Calculated properties

Within HSE06, B9 Bi2 S9 in P-3m1, trigonal is found to have a calculated band gap of 0.6 eV.
Within HISS+SOC, PtS₂ (platinum disulfide) in Fd-3m, cubic is found to have a calculated band gap of 2.5 eV. In the lab, PtS2 (P-3m1) shows a band gap of 0.95 eV (layer-type structure).
Within r2SCAN+U, Fe1 Li4 O6 Sn1 in C2, monoclinic is found to have a calculated band gap of 0.5 eV.
Ag1 F8 Tl2 in C2/m, monoclinic was studied in HSE06, where its calculated band gap equals 2.6 eV.
Cs2 I6 Na1 Nb1 in Fm-3m, cubic was studied in HSE06, where its calculated band gap equals 1.4 eV.
Al3 N2 P1 in P31m, trigonal was studied in HSE06, where its calculated band gap equals 2.3 eV.
B3 In1 N1 P3 in Pm, monoclinic (12 GPa) was studied in SOGGA, where its calculated band gap equals 0.0 eV.
Mo2NiCuAl6 in Amm2 was studied in HSE06, where its calculated band gap equals 0.0 eV.